{"formula": "FrLaF4", "sg": "Pnma", "case": "300 K", "xc": "r2SCAN", "lattice thermal conductivity [W/(m K)]": 1.6, "isotopically pure lattice thermal conductivity [W/(m K)]": 1.6, "lattice thermal conductivity in 100 nm grains [W/(m K)]": 1.3, "lattice thermal diffusivity [mm²/s]": 0.79, "isochoric heat capacity [MJ/(m³ K)]": 2.03, "heat capacity weighted anharmonic linewidth percent of frequency": 4.6}